NiCs₂F₆ (space group #225) by r²SCAN+U => convex hull distance ΔE_hull 0.0 meV atom⁻¹, volumetric mass density 4.14 g/cm3
orthoferrite FeYO₃ by r²SCANh => Fe spin moment 3.93 Bohr magnetons